[r2SCAN] Y4AuGa12 (Im-3m, No. 229): states at the Fermi level per eV per atom of its element (Y 4d) = 0.43, states at the Fermi level per eV per atom of its element (Au 5d) = 0.063, states at the Fermi level per eV per atom of its element (Ga 4s) = 0.067, states at the Fermi level per eV per atom of its element (Ga 4p) = 0.20
[r2SCAN] TmIrSn (P-62m, No. 189): states at the Fermi level per eV per atom of its element (Tm 5d) = 0.58, states at the Fermi level per eV per atom of its element (Ir 5d) = 0.49, states at the Fermi level per eV per atom of its element (Sn 5s) = 0.017, states at the Fermi level per eV per atom of its element (Sn 5p) = 0.51
[r2SCAN] Sr5CaZn6 (Cmmm): states at the Fermi level per eV per atom of its element (Sr 4d) = 0.81, states at the Fermi level per eV per atom of its element (Ca 3d) = 0.55, states at the Fermi level per eV per atom of its element (Zn 3d) = 0.005
[r2SCAN] Ti2TaIr3 (Pmma, No. 51): states at the Fermi level per eV per atom of its element (Ti 3d) = 0.98, states at the Fermi level per eV per atom of its element (Ta 5d) = 1.17, states at the Fermi level per eV per atom of its element (Ir 5d) = 0.40
[r2SCAN] Ni3B (Cmcm, No. 63): states at the Fermi level per eV per atom of its element (Ni 3d) = 0.67, states at the Fermi level per eV per atom of its element (B 2p) = 0.22
[r2SCAN] Cu2ZnAlSe4 (I-42m): states at the Fermi level per eV per atom of its element (Cu 3d) = 1.03, states at the Fermi level per eV per atom of its element (Zn 3d) = 0.027, states at the Fermi level per eV per atom of its element (Al 3p) = 0.040, states at the Fermi level per eV per atom of its element (Se 4p) = 0.75
[r2SCAN] CoZnGe (P4/nmm, No. 129): states at the Fermi level per eV per atom of its element (Co 3d) = 0.66, states at the Fermi level per eV per atom of its element (Zn 3d) = 0.016, states at the Fermi level per eV per atom of its element (Ge 4s) = 0.050, states at the Fermi level per eV per atom of its element (Ge 4p) = 0.36
[r2SCAN] Ni3Al7 (Im-3m, No. 229): states at the Fermi level per eV per atom of its element (Ni 3d) = 0.22, states at the Fermi level per eV per atom of its element (Al 3p) = 0.18
[r2SCAN] Ru2Si (Cm, No. 8): states at the Fermi level per eV per atom of its element (Ru 4d) = 0.85, states at the Fermi level per eV per atom of its element (Si 3p) = 0.11
[r2SCAN] NbPd2Pt4 (C2/m, No. 12): states at the Fermi level per eV per atom of its element (Nb 4d) = 0.83, states at the Fermi level per eV per atom of its element (Pd 4d) = 0.44, states at the Fermi level per eV per atom of its element (Pt 5d) = 0.72
[r2SCAN] Pd8Sn (I4/mmm, No. 139): states at the Fermi level per eV per atom of its element (Pd 4d) = 1.00, states at the Fermi level per eV per atom of its element (Sn 5s) = 0.12, states at the Fermi level per eV per atom of its element (Sn 5p) = 0.18
[r2SCAN] LaTcRhSi2 (I-4m2, No. 119): states at the Fermi level per eV per atom of its element (La 5d) = 0.58, states at the Fermi level per eV per atom of its element (La 4f) = 0.070, states at the Fermi level per eV per atom of its element (Tc 4d) = 0.82, states at the Fermi level per eV per atom of its element (Rh 4d) = 0.20, states at the Fermi level per eV per atom of its element (Si 3p) = 0.19